Computed values

tetragonal TaTiN in No. 129 | PBEsol | unit cell volume 73.98 Å³ | number of atoms in the cell 6 | volume per atom 12.33 Å³
PdPb2 in I4/mcm | PBE | unit cell volume 292.6 Å³ | number of formula units Z 4
tetragonal YZrN₂ in No. 141 | r2SCAN | unit cell volume (16 atoms) 210.7 Å³
B2 YCu | PBE | unit cell volume 41.86 Å³ | number of atoms in the cell 2